DFT results

DFT (r2SCAN) gives Sr2Ag3Ga5 (Ibam) a swelling on filling with H of 1.5 %, a mean binding energy of H in the voids of -0.11 eV, a H atoms taken up per formula unit of 1, an energy above rivals once filled with H of 72 meV per atom and a volume that each H atom adds of 3.14 Å³.